Simulation summary

MS0 run on hexagonal BaZnOTe [P6₃mc] finished: volume of the conventional unit cell = 207.3 Å³, number of formula units Z = 2, volume per atom = 25.91 Å³
r²SCAN+rVV10 run on monoclinic In₃SbSe₆ [C2/m] finished: volume of the conventional unit cell = 530.8 Å³, number of formula units Z = 2, volume per atom = 26.54 Å³